Calculations on hole carriers in Ca3TeO6 in P2_1/c with r2SCAN + SOC yield a S (300 K, doping 1e+18 cm⁻³) of 771 μV/K, a S (300 K, doping 1e+19 cm⁻³) of 573 μV/K, a S (300 K, doping 1e+20 cm⁻³) of 376 μV/K and a S (300 K, doping 1e+21 cm⁻³) of 183 μV/K.

Calculations on Mn3Sn2Ge in P6/mmm with r2SCAN yield a volume dependence of the magnetic moment, ∂ln m/∂ln V of 0.93 and an incompressibility K of 96.3 GPa.

With r2SCAN, we obtain for CaTiIr in P4/nmm a Ti magnetic moment of 0.10 Bohr magnetons.

Calculations on MgIrZn in I4mm with rSCAN (remark: doubtful: it includes the strain energy of another functional's geometry) yield a ΔH_f of -0.32 eV/atom.

Calculations on HoBi2O4Cl in P4/mmm (evaluated at temperature T = 600 K) with r2SCAN yield a median heat-carrier speed in the least thermally conductive direction of 1.2 km/s and a median lifetime of phonons carrying heat along the worst-conducting direction of 11 ps.

With r2SCAN, we obtain for C12H15ClN2OS in P-1 a r2SCAN-calculated gap in the absence of spin-orbit effects of 3.35 eV.

Calculations on Au3ScO6 in P-1 with r2SCAN yield an rms vibrational amplitude of gold along a single axis at T = 0 K of 0.028 Å, an rms vibrational amplitude of scandium along a single axis at T = 0 K of 0.043 Å and an rms vibrational amplitude of oxygen along a single axis at T = 0 K of 0.058 Å.

With PET-OMat-S (machine-learned potential), we obtain for Mg2CdZnTe4 in P3m1 a lowest zone-centre optic mode frequency (negative when imaginary) of 25.09 cm⁻¹, a lattice thermal conductivity at 300 K, averaged over x, y and z of 4.122 W/m·K, a lattice thermal conductivity perpendicular to the c axis at 300 K of 4.443 W/m·K, a κ_ph ∥ c at 300 K of 3.481 W/m·K and an average κ_L at 300 K (isotopically pure) of 4.226 W/m·K.